DFT results

compound	space group	method	remark	result
Sr2TbRuO6	P21/c	DFT-r2SCAN	-	volume of the conventional unit cell 275.8 Å³; number of atoms in the cell 20
zincblende iron(II) oxide	-	MACE-MPA-0 (machine-learned potential)	not the ground state	volume of the unit cell (Z = 4) 105.9 Å³
chalcopyrite CdGeAs2	I-42d	r2SCAN+rVV10	-	volume of the conventional unit cell 398.9 Å³; number of atoms in the cell 16
trigonal Na$_9$Ta$_2$VTe$_{12}$	P3m1, trigonal	DFT-r2SCAN	-	volume of the unit cell (24 atoms) 769.1 Å³